DFT results

Task: estimate the DFT (r2SCAN) result for KHgIn3 (I4mm).
Answer: In 5p orbital occupancy per atom 2.2 and occupied In 5p band center relative to the Fermi level -2.66 eV

Task: estimate the DFT (r2SCAN) result for Mg4GaAl (Amm2).
Answer: Ga 4s orbital occupancy per atom 1.6, occupied Ga 4s band center relative to the Fermi level -6.06 eV, Ga 4p orbital occupancy per atom 3.2, occupied Ga 4p band center relative to the Fermi level -2.84 eV, Al 3p orbital occupancy per atom 3.1 and occupied Al 3p band center relative to the Fermi level -2.88 eV

Q: What does DFT (r2SCAN) give for GdMgZn2 (Fm-3m)?
A: The Gd 5d orbital occupancy per atom is 3.4, the occupied Gd 5d band center relative to the Fermi level is -2.10 eV, the Gd 4f orbital occupancy per atom is 7.0, the occupied Gd 4f band center relative to the Fermi level is -5.45 eV, the Zn 3d orbital occupancy per atom is 9.9 and the occupied Zn 3d band center relative to the Fermi level is -7.49 eV.

Q: What does DFT (r2SCAN) give for BaIrIn (P2_1/c)?
A: The Ba 5p orbital occupancy per atom is 5.9, the occupied Ba 5p band center relative to the Fermi level is -13.69 eV, the Ir 5d orbital occupancy per atom is 8.3, the occupied Ir 5d band center relative to the Fermi level is -2.12 eV, the In 5s orbital occupancy per atom is 1.5 and the occupied In 5s band center relative to the Fermi level is -5.61 eV.